DFT results

Q: What does LDA give for BaTiAs2O8 (space group C2/m)?
A: The median energy of the optical transitions is 7.779 eV.

Q: What does HSE06 give for monoclinic CrSbSe<sub>3</sub> (chromium antimony triselenide) (space group P2<sub>1</sub>/m, #11)?
A: The electronic permittivity is 12.7, the refractive index is 3.56, the birefringence is 1.180, the reflectance below the gap is 0.316 and the electronic polarisability is 23.0 Å³ per formula unit.